Computed values

formula  symmetry  system  functional  remark  result  experiment
MnSO4  Cmcm  -  r2SCAN+U  -  Mn-projected mean phonon frequency 175 cm^-1; S-projected mean phonon frequency 689 cm^-1; O-projected mean phonon frequency 511 cm^-1  -
Pb2S3Sr  Immm  -  r2SCAN+rVV10  -  mean atomic volume 26.6 A^3/atom  -
Ca3SnTe4  P4/mmm  -  r2SCAN+rVV10  without LO-TO splitting  highest-frequency Γ mode without LO–TO splitting 178 cm^-1  -
Bi2Ti (010) surface  Fddd  7.6 Å film  DFT-r2SCAN  -  ⟨d_NN⟩ 2.893 angstrom; geometric slab thickness excluding atomic radii 6.827 angstrom; shortest nearest-neighbor distance 2.816 angstrom  -
ferric oxide (Fe2O3)  C2/m  -  DFT-HSE06  -  total magnetic moment per atom 0.00 μ_B/atom  Fe2O3 (maghemite (γ)): saturation moment per atom 0.476 μB (0 K)
AgCu4La2Sn3  P-4m2  -  DFT-r2SCAN  -  theoretical density 7.88 g/cc  -
TlI  Cmcm  (010) surface, ending in Tl over I, from the bulk band edges  DFT-HSE06  -  surface ionization energy 5.39 eV  TlI (Cmcm): surface ionisation energy 5.6 eV (p-type)
Ga6Ho  P4/nbm  -  DFT-r2SCAN  -  absorption cross section per unit volume of a small sphere in water from 400 to 700 nm 7.6 μm²/μm³; absorption cross section per unit volume of a small sphere in water from 700 to 1350 nm 2.5 μm²/μm³  -